DFT results

2H-SiGe / GFN1-xTB (tight binding) / cell volume V 92.63 Å³ / number of formula units Z 2 / volume per atom 23.16 Å³
SrPd2S4 in P21/m, no. 11 / r²SCAN / cell volume V (Z = 2) 297.5 Å³
CdMnSi in P4/nmm, no. 129 / r²SCAN (remark: not the ground state) / cell volume V (6 atoms) 102.6 Å³
Rb2Cs2PI in R-3m, no. 166 / PBE+D3(BJ) / cell volume V (hexagonal axes) 952.5 Å³ / number of atoms in the cell 18